Simulation summary

## rhombohedral InHoTe2 (R-3m)
r²SCAN+rVV10 results
bulk modulus B0: 34 GPa

## tetragonal AlRuTi2 (P4/mmm)
DFT-PBEsol results
bulk modulus B0: 160 GPa

## tetragonal Cd4Te2SeS (I-42m)
r²SCAN+rVV10 results
bulk modulus B0: 50 GPa

## rhombohedral BiIn2Te (R-3m)
DFT (LDA) results
bulk modulus B0: 53 GPa

## cubic BiIrTi6 (Pm-3)
DFT-HSE06 results
bulk modulus B0: 150 GPa

## rhombohedral CoYSr3O6 (R-3c)
r²SCAN+U results
bulk modulus B0: 122 GPa

## rhombohedral zirconium monoboride (R-3m)
DFT-r2SCAN results
bulk modulus B0: 157 GPa

## rhombohedral SrBaSbBr (R3m)
DFT-PBEsol results
bulk modulus B0: 24 GPa

## monoclinic magnesium silicon arsenide (Cm)
PET-MAD-S 1.6 (machine-learned potential) results
bulk modulus B0: 57 GPa

## hexagonal GaCdDy (P6_3mc)
DFT-r2SCAN results
bulk modulus B0: 74 GPa

## orthorhombic Pt2RhBa6 (Pnnm)
DFT-r2SCAN results
bulk modulus B0: 20 GPa

## tetragonal RhZn2O4 (P4_122)
DFT-r2SCAN results
bulk modulus B0: 177 GPa